DFT results

Within diffusion Monte Carlo on cohesion (with LDA's fixed nodes, against r2SCAN), LiCaAs (space group Pnma, #62) is found to have a DMC correction to E_coh of -0.07 eV atom⁻¹.